DFT results

| formula | space group | system | theory | electronic heat capacity coefficient γ [mJ/(mol K²)] |
|---|---|---|---|---|
| monoclinic Au2Ni | C2/m | - | PBEsol+DMFT | 9.294 |
| orthorhombic Co5Ge3 | Cmmm | ε_biax = +2.4% in the (010) plane, all other strains zero | PBEsol+DMFT | 30.128 |
| orthorhombic Cu3Pt2Co | Pmmm | (001) biaxial strain, ε = +1% | PBEsol+DMFT | 52.170 |
| orthorhombic FeMoHf | Imma | - | PBEsol+DMFT | 8.475 |
| trigonal VTiN | P3m1 | - | PBEsol+DMFT | 2.793 |
| TaFe3 | Pm-3m | - | PBEsol+DMFT | 36.392 |
| cubic CuLaO3 | Pm-3m | - | PBEsol+DMFT | 3.365 |
| tetragonal Ir2FeMnHf4 | P4/mmm | 1/1 SL | PBEsol+DMFT | 24.064 |